zirconium tin oxide ZrSnO4 (C2/c) by r²SCAN → modulus of rigidity 88.9 GPa, E-modulus 233 GPa, transverse contraction ratio 0.31, crystallographic density Dx 6.61 g/cm3, incompressibility K 199 GPa, elastic anisotropy (universal index) 0.69